Simulation summary

We ran r2SCAN meta-GGA on CaNbSi2O7 in C2, #5 and found that its isochoric heat capacity (50 K) is 22 J/(mol K), its isochoric heat capacity (100 K) is 69 J/(mol K), its isochoric heat capacity (200 K) is 142 J/(mol K), its isochoric heat capacity (298 K) is 185 J/(mol K), its isochoric heat capacity (600 K) is 242 J/(mol K) and its isochoric heat capacity (1000 K) is 261 J/(mol K).